Calculated properties

r2SCAN+rVV10 predicts that PbTe(100) covered by InPO4(011) has a work of separation of 0.46 J/m², a minimum interfacial distance of 2.45 Å and an interface dipole potential step ΔV of 1.00 eV.
r2SCAN+rVV10 predicts that Pnnm CuSe2(010) on Fm-3m YN(100) (remark: this method failed a lab check: work of separation) has a work of separation of 0.66 J/m².
r2SCAN+rVV10 gives P63mc InN(11-20) on P-4m2 AlInP2(100) [zincblende (110)] a work of separation of 1.83 J/m², a minimum interfacial distance of 1.78 Å and an interface dipole potential step ΔV of -1.14 eV.
r2SCAN+rVV10 predicts that ZnGeP2(100) covered by WO3(001) has a work of separation of 0.71 J/m², a minimum interfacial distance of 1.54 Å and an interface dipole potential step ΔV of 1.85 eV.
r2SCAN+rVV10 gives the Ag(111)–C-terminated Ti3AlC(001) interface a work of separation of 2.03 J/m², a work of adhesion (capped at twice the metal surface energy) of 2.03 J/m², an angle of contact of 50 ° and an equilibrium interface separation deq of 2.25 Å.
r2SCAN+rVV10 gives YAlO3(001) covered by CaF2(110) a work of separation of 1.44 J/m², a minimum interfacial distance of 2.24 Å and an interface dipole potential step ΔV of -2.81 eV.
r2SCAN+rVV10 predicts that P63/mcm Zr5Al3C(10-10) on R-3m AgScO2(0001) (remark: this method failed a lab check: work of separation) has a work of separation of 3.18 J/m².
r2SCAN+rVV10 gives Sb2Te2Se(0001) covered by YGe(001) (remark: this method failed a lab check: work of separation) a work of separation of 0.737 J/m².
r2SCAN+rVV10 predicts that Fd-3m Si(100) on Fddd RuAl2(001) has a work of separation of 2.78 J/m², a minimum interfacial distance of 2.27 Å and an interface dipole potential step ΔV of 0.05 eV.
r2SCAN+rVV10 predicts that the Cd(0001)–ZnAl2O4(001) interface (remark: this method failed a lab check: a work of adhesion's change between two substrates) has a work of separation of 0.51 J/m², a work of adhesion (capped at twice the metal surface energy) of 0.51 J/m² and an angle of contact of 84 °.
r2SCAN+rVV10 gives rhombohedral BaTiO3(11-20) covered by ZnSe(110), fit 2 a work of separation of 0.753 J/m², a minimum interfacial distance of 1.95 Å and an interface dipole potential step ΔV of 1.01 eV.
r2SCAN+rVV10 predicts that Pnma ScAlO3(001) on I-42d CuAlS2(110) has a work of separation of 1.66 J/m², a minimum interfacial distance of 1.76 Å and an interface dipole potential step ΔV of -0.87 eV.